Simulation summary

1. YRu2 (space group #194): r2SCAN density ρ 9.14 g/cm3, E_hull (compound itself excluded from the hull) -123 meV per atom, cohesive energy per atom 5.89 eV per atom
2. Pt2BeZn (space group #123): r2SCAN density ρ 15.10 g/cm3, E_hull (compound itself excluded from the hull) 3 meV per atom, cohesive energy per atom 4.86 eV per atom, electronic density of states at the Fermi level N(EF) 0.20 per eV per atom
3. Sr2SiS4 (space group #11): r2SCAN density ρ 3.19 g/cm3, cohesive energy per atom 4.69 eV per atom [experimental value: density = 3.23 g/cm³ (monoclinic, X-ray density)]
4. V2Au6AlC (space group #6), treated as non-magnetic: r2SCAN density ρ 14.37 g/cm3, cohesive energy per atom 4.37 eV per atom, electronic density of states at the Fermi level N(EF) 0.414 per eV per atom
5. ZnGaAsBr (space group #194): r²SCAN+rVV10 density ρ 4.89 g/cm3, E_hull (compound itself excluded from the hull) 85 meV per atom, cohesive energy per atom 2.83 eV per atom
6. BC6 (space group #166): r2SCAN density ρ 3.31 g/cm3, E_hull (compound itself excluded from the hull) 299 meV per atom, cohesive energy per atom 7.13 eV per atom, electronic density of states at the Fermi level N(EF) 0.10 per eV per atom
7. AuTeI (space group #14): optB86b-vdW density ρ 7.46 g/cm3, E_hull (compound itself excluded from the hull) 42 meV per atom
8. Pb3O2(TeO3) (space group #36): PBE density ρ 7.19 g/cm3, E_hull (compound itself excluded from the hull) -9 meV per atom, cohesive energy per atom 4.09 eV per atom [experimental value: Pb3O2(TeO3) (cubic): density = 6.48 g/cm³ (powder)]
9. Pt2SeBr2 (space group #141): r²SCAN+rVV10 density ρ 6.28 g/cm3, E_hull (compound itself excluded from the hull) 148 meV per atom, cohesive energy per atom 3.77 eV per atom
10. ScIrBi (space group #216): PBEsol density ρ 11.29 g/cm3, electronic density of states at the Fermi level N(EF) 0.85 per eV per atom
11. BaCaSn (space group #129): r2SCAN density ρ 4.20 g/cm3, cohesive energy per atom 3.28 eV per atom
12. TaW6Os2Ga (space group #160): r2SCAN density ρ 18.55 g/cm3, E_hull (compound itself excluded from the hull) 46 meV per atom, cohesive energy per atom 7.60 eV per atom, electronic density of states at the Fermi level N(EF) 0.26 per eV per atom